* In2Sb4S9 (space group P-3c1): phonons at Γ and the response to a field (r²SCAN+rVV10) total (electronic + ionic) dielectric constant passed to AMSET 62.1, polar phonon effective energy ħω_eff 32 meV
* WTe2 (space group P63/mmc), temperature: 600, bands: hse06, carriers: holes, doping: 19: phonons at Γ and the response to a field (r²SCAN+rVV10) total (electronic + ionic) dielectric constant passed to AMSET 15.1, polar phonon effective energy ħω_eff 27 meV
* Zn2SiS4 (space group I-4), temperature: 600, bands: hse06, carriers: holes, doping: 19: phonons at Γ and the response to a field (r²SCAN) total (electronic + ionic) dielectric constant passed to AMSET 8.3, polar phonon effective energy ħω_eff 38 meV